According to PET-OMAD-S+D3(BJ) (machine-learned potential), Cs1 K3 S1 Se5 in #1 has a unit cell volume (10 atoms) of 279.8 Å³ and a volume per atom of 27.98 Å³.
According to r2SCAN, Ca1 O6 Rh1 Sr3 in #167 has a unit cell volume (hexagonal axes, 66 atoms) of 934.6 Å³.
At the PET-OMat-S (machine-learned potential) level, As2 K2 Pd1 in #63 shows a conventional cell volume (20 atoms) of 585.5 Å³.
At the PBEsol0 level, Cs1 I3 Rb2 in #164 shows a volume of the unit cell (6 atoms) of 305.7 Å³ and a volume per atom of 50.94 Å³.